r2SCAN+rVV10 gives BaCl8Pb2Tl [Pmmm] a net spin moment of 0.00 μ_B/atom. vdW-DF3-opt2 predicts that CCr2Ge MAX phase (remark: in its own antiferromagnetic order) has a net spin moment of 0.00 μ_B/atom. r2SCAN predicts that AlO6Tm3 [Cmc2_1] (remark: 4f moments left out) has a net spin moment of 0.00 μ_B/atom. r2SCAN+rVV10 gives Al2MgSb4Sn [I-4] a net spin moment of 0.00 μ_B/atom.